formula, symmetry, theory, result
K2O12Sn2W3, "I2_13, no. 199", "derived from HSE06, and from the study of self-trapping (r2SCAN, with the carrier's self-interaction removed), with any spin-orbit correction", "calculated band gap, with any spin-orbit shift, less the depth of the self-trapped electron's level 1.80 eV"
AsTeZr, "Immm, no. 71", r²SCAN, permittivity at 633 nm (ε1) 7.6; permittivity at 633 nm (ε2) 13